compound & symmetry & theory & bulk modulus [GPa] \\
\hline
GdNi2As2 & I4/mmm & r²SCAN & 123 \\